Calculations on TiSe in P63/mmc with r2SCAN+rVV10 yield a conventional cell volume of 67.85 Å³ and a number of atoms in the cell of 4.

With MACE-MPA-0 (machine-learned potential), we obtain for Sc2Ag2AlGa in Amm2 a conventional cell volume of 228.0 Å³ and a number of atoms in the cell of 12.

With MACE-MPA-0 (machine-learned potential), we obtain for Zr2SnSiO8 in P-1 a conventional cell volume (12 atoms) of 140.0 Å³.

Calculations on Cs2Li2SSe in P4mm with BLYP yield a conventional cell volume (6 atoms) of 179.6 Å³.